TiAl2 (P6222) (on the lattice of TiSi2) was studied in PET-MAD-S 1.6 (machine-learned potential), where its lowest zone-centre optic mode frequency (negative when imaginary) equals -144.2 cm^-1.
BiGaO3 (Pnma, no. 62) was studied in r2SCAN meta-GGA, where its electron effective mass m* equals 0.83 m_0.
Within r2SCAN meta-GGA, ZrTiO4 (Pmc21) is found to have a lowest zone-centre optic mode frequency (negative when imaginary) of 32.15 cm^-1, an average lattice thermal conductivity at 300 K of 3.199 W/(m K) and an average lattice thermal conductivity of the isotopically pure crystal at 300 K of 3.204 W/(m K).
Sr2MgAsP (Cmc21, no. 36) was studied in HSE06 + spin-orbit coupling, where its intrinsic Seebeck coefficient along the a axis at 900 K equals -473 μV K⁻¹ and its undoped thermopower at 900 K with ∇T along c equals -465 μV K⁻¹.
Fe4Ni2AlGa (P-4m2) (1 + 1 superlattice) was studied in TPSS, where its V/N equals 12 Å^3/atom.
Within r2SCAN meta-GGA, VCr14Mn (Cmmm, no. 65) is found to have a calculated band-gap energy of 0.0 eV.
GdNiGa4Ge2 (R-3m, no. 166) was studied in DFT (PBEsol), where its DOS near EF (about ±0.2 eV) equals 0.221 states/eV per atom, its spin polarisation near the Fermi level equals 8.03 % and its largest local magnetic moment (spin contribution) equals 6.765 Bohr magnetons.
AgInP2Se6 (P-31c, no. 163) was studied in r²SCAN+rVV10, where its Ag-site Vzz equals -2.22 ×10²¹ V/m², its asymmetry parameter of the electric field gradient at Ag equals 0.00, its In-site Vzz equals -2.27 ×10²¹ V/m², its asymmetry parameter of the electric field gradient at In equals 0.00, its size of the In NMR quadrupolar coupling CQ equals 42.3 MHz and its max. NQR freq. (In) equals 7.05 MHz.
MgZr2O5 (Cmcm, no. 63) was studied in rigid-ion Morse (force field), where its bulk modulus B equals 162 GPa.
ordered Mg0.5Cd0.5S (P4/mmm, no. 123) was studied in MACE-MPA-0 (machine-learned potential), where its V/N equals 20 Å^3/atom.
ZnPd2Cu (Fm-3m) was studied in DFT-LDA, where its DOS near EF (about ±0.2 eV) equals 0.174 states/eV per atom and its Fermi-surface average of vF equals 9.519 10⁵ m/s.
Within r²SCAN0, a neutral K vacancy in RbKNaSb (F-43m) (32-atom cell) (remark: doubtful: the k-mesh, or the interpolation on it, may be too coarse) is found to have a calculated largest gap near EF of 1.378 eV.
Within r2SCAN meta-GGA, LaPdAsF (P4/nmm, no. 129) is found to have a V/N of 18 Å^3/atom.
Ba(OH)Br·2H2O (P4/nmm, no. 129) was studied in HSE06 hybrid DFT, where its calculated band-gap energy equals 6.3 eV.
Within r2SCAN meta-GGA, a (1 0 1) slab of Cu2BeGeTe4 (I-4, no. 82) is found to have a surface formation energy of 0.4 J/m^2.
Within r2SCAN meta-GGA, ScAu4In (F-43m, no. 216) is found to have a ΔHf of -0.3 eV/atom.
Pb4ScTa3O13 (R3m) was studied in r2SCAN meta-GGA, where its energy above the convex hull equals 0.0 meV/atom, its atomisation energy per atom equals 6.20 eV/atom, its mass per unit volume equals 8.98 g/cc and its E_form (SOC) equals -2.512 eV/atom.
Sr3CaCu (Pm-3m, no. 221) was studied in r2SCAN meta-GGA, where its asymmetry parameter of the electric field gradient at Sr equals 0.00, its Ca-site Vzz equals 0.00 ×10²¹ V/m² and its Cu-site Vzz equals 0.00 ×10²¹ V/m².
Within r²SCAN+rVV10, InSbTe2 (P21/m, no. 11) is found to have an unscreened Drude plasma energy of 3.01 eV, a minimum unscreened plasma energy over polarizations of 0.82 eV, a first (lowest) plasmon energy of 14.92 eV, a plasmonic quality factor −ε1/ε2 at 633 nm of 0.25 and a solar energy absorption of an opaque layer of 31 %.
Within r²SCAN+U, Rb2RaU2O7 (I4/mmm, no. 139) is found to have a calculated smallest direct gap of 2.47 eV and a calculated electronic band gap Eg with SOC included of 2.01 eV.
Within r2SCAN meta-GGA, Ba6Au5 (Immm) is found to have a rigidity modulus of 12.6 GPa, a modulus of elasticity in tension of 33.3 GPa, a Poisson's ratio (μ) of 0.32, a mass per unit volume of 7.89 g/cc, a bulk modulus of 30.5 GPa and a universal anisotropic index of 0.45.
Within HSE06 hybrid DFT, a (0 0 1) slab of Ni2SnAs (Pmmn, no. 59) (19.5 Å film) is found to have a work function of 4.4 eV.
YGaSnBr6 (P42nm) was studied in r²SCAN+rVV10, where its calculated smallest direct gap equals 2.64 eV and its calculated electronic band gap Eg with SOC included equals 2.48 eV.
Within r²SCAN+U, BaCr2VO6 (Cmc21, no. 36) is found to have a calculated smallest direct gap of 1.43 eV.
Within r²SCAN + spin-orbit coupling, KSnBr2F (P21/m) is found to have a valence-band spin splitting of 0.00 meV, an α (VB spin splitting) of 0.00 eV Å, a spin splitting of the conduction band of 0.00 meV and a linear spin-splitting coefficient of the conduction band of 0.00 eV Å.
U2GeSi5 (I4/mmm) was studied in DFT (PBEsol), where its bulk modulus B equals 143 GPa.
LaY6Te8 (Fm-3m, no. 225) was studied in r²SCAN+rVV10, where its bulk modulus B equals 58 GPa.
Within r2SCAN meta-GGA, BaMg2(PO4)2 (R-3) (at 600 K) is found to have a frequency ω at which the normalized cumulative κL of 100 nm grains reaches 50% of 145 cm^-1 and a frequency ω at which the normalized cumulative κL of 100 nm grains reaches 90% of 464 cm^-1.
Within DFT-LDA, Hg substituting for Ag in AgVF6 (R-3) (1 in 4) is found to have a net spin magnetization integrated over the cell of 1 Bohr magnetons and a largest local magnetic moment (spin contribution) of 0.303 Bohr magnetons.
CdYPd5AsP (P4mm) was studied in MACE-MPA-0 (machine-learned potential) (remark: without LO-TO splitting), where its ω_max(Γ) equals 298 cm^-1.
CdFeNpO6 (P42nm, no. 102) was studied in r²SCAN+U, where its energy above the convex hull equals 121 meV/atom and its mass per unit volume equals 7.26 g/cc.
Within HSE06+D3(BJ), Cu2HfTe3 (P21/m, no. 11) is found to have a calculated band-gap energy of 0.3 eV.